First-principles data

compound	space group	functional	remark	static dielectric constant κ
InGaAlP3	P3m1, #156	DFT (PBEsol)	doubtful	13
Pb2PdBr6	P21/c	r2SCAN and r2SCAN+rVV10	-	26
LuBiO3	Pnma, #62	DFT (r2SCAN)	-	32
Pb2Cd3SSe4	Imm2, #44	DFT (PBEsol)	doubtful	35